Computed values

| crystal | space group | method | result |
|---|---|---|---|
| InAl3P3As | Pmm2 | DFT-LDA | unit cell volume 173.6 Å³; number of formula units Z 1; volume per atom 21.70 Å³ |
| zinc-blende ZnS | - | DFT-LDA | unit cell volume (Z = 4) 148.4 Å³ |
| potassium hexafluoroarsenate | R-3 | r2SCAN meta-GGA | unit cell volume (hexagonal axes, 24 atoms) 331.5 Å³; volume per atom 13.81 Å³ |
| Ti2MnPt2CuMg2 | P-4m2 | MACE-MPA-0 (machine-learned potential) | volume of the conventional unit cell 122.2 Å³; number of formula units Z 1; volume per atom 15.28 Å³ |
| SbI3Cl3F5 | P1 | PBE+D3(BJ) | cell volume V (Z = 1) 324.0 Å³; volume per atom 27.00 Å³ |
| PdPtGe2 | P4mm | MACE-MPA-0 (machine-learned potential) | volume of the conventional unit cell (4 atoms) 64.20 Å³; volume per atom 16.05 Å³ |
| Pt3PbH | Pm-3m | r²SCAN+rVV10 | unit cell volume (5 atoms) 71.30 Å³ |
| pyrochlore yttrium ruthenate | - | r2SCAN meta-GGA | conventional cell volume 1045 Å³; number of atoms in the cell 88 |
| hcp Sc | P63/mmc | DFT (PBEsol) | conventional cell volume 47.30 Å³; number of atoms in the cell 2; volume per atom 23.65 Å³ |
| Ba3ScPt4 | P4/mmm | r2SCAN meta-GGA | unit cell volume 199.6 Å³; number of atoms in the cell 8; volume per atom 24.95 Å³ |
| Ti2Se3 | R-3m | r²SCAN+rVV10 | volume of the unit cell (hexagonal axes) 307.5 Å³; number of atoms in the cell 15 |
| BaCaMgP2 | Cmc21 | LAK | unit cell volume (Z = 4) 535.0 Å³ |